Simulation summary

a photovoltaic cell's simulation (drift-diffusion, with HSE06's gap and AMSET on r2SCAN's bands) run on ordered Mg₀.₂Zn₀.₈Te (space group No. 160), light: 520, lifetime: 1, gap: HSE06, bands: semilocal finished: optical-to-electrical conversion efficiency under 520 nm laser irradiation = 60.4 %, open-circuit photovoltage under laser excitation at 520 nm = 1.74 V, short-circuit responsivity under a 520 nm laser = 406 mA/W, fill factor (FF) under a 520 nm laser = 86 %
r2SCAN+rVV10 run on single-layer WSe₂ contacted by Pd(100) finished: Wad (unrelaxed) = 1.280 J/m2, equilibrium interlayer distance deq = 2.352 angstrom, work function Φ of the contact = 5.172 eV, vacuum level (VL) shift due to the added sheet = -0.628 eV
DFT (r2SCAN) run on NbCoIr₂ (space group No. 38) finished: stiffness matrix element C11 = 529 GPa, stiffness matrix element C12 = 160 GPa, stiffness matrix element C13 = 151 GPa, stiffness matrix element C22 = 490 GPa, stiffness matrix element C23 = 190 GPa, stiffness matrix element C33 = 500 GPa
hybrid DFT (HSE06) run on AgCoO₂ (space group No. 194) finished: computed minimum vertical gap between the valence and conduction bands = 3.52 eV, computed energy gap including spin-orbit interaction = 2.74 eV
DFT (r2SCAN) run on Sc4Ni2RhIn (space group R-3m) finished: reflectivity for light of wavelength 450 nm = 39 %, reflectivity for light of wavelength 550 nm = 40 %, reflectivity for light of wavelength 633 nm = 44 %, reflectivity for light of wavelength 650 nm = 44 %
r2SCAN+rVV10 shifted to the HSE06 gap run on LiBaBiSe₃ (space group No. 11) finished: computed energy difference ΔE (absorption onset minus band gap) = 0.24 eV, direct absorption onset at α = 10 μm⁻¹ = 2.81 eV, direct contribution to the absorption coefficient at 589 nm = 0.26 per μm, ideal solar cell efficiency for a 0.5 μm thick absorber with direct absorption only = 16.1 %
DFT (r2SCAN) run on TlCaZrF₇ (space group No. 63) finished: shortest Zr–F distance = 2.02 angstrom, shortest Ca–F distance = 2.25 angstrom, shortest Tl–F distance = 2.96 angstrom
DFT (r2SCAN) run on Ba4Zn2N2SbAs (space group Pm) finished: average volume per atom = 27.5 Å^3/atom
HSE06 + spin-orbit coupling run on SrHfGeO₅ (space group No. 15), hole carriers finished: maximum PF/τ at 300 K = 28 ×10¹⁰ W/(m K² s), maximum PF/τ at 600 K = 37 ×10¹⁰ W/(m K² s), maximum PF/τ at 900 K = 39 ×10¹⁰ W/(m K² s)
r2SCAN+U run on Na₂LiNpO₄ (space group No. 10) finished: ΔE_hull = 24 meV/atom, crystallographic density Dx = 5.86 g/cm³
DFT (r2SCAN) run on Sr2Gd2O5 (space group P4/mmm) finished: average volume per atom = 17.5 Å^3/atom
r2SCAN+rVV10 run on KScGeBr₆ (space group No. 163) finished: K 3p orbital occupancy per atom = 6.0, occupied K 3p band center relative to the valence band maximum = -12.51 eV, Sc 3d orbital occupancy per atom = 1.5, Ge 4s orbital occupancy per atom = 2.0, occupied Ge 4s band center relative to the valence band maximum = -5.78 eV, Ge 4p orbital occupancy per atom = 1.6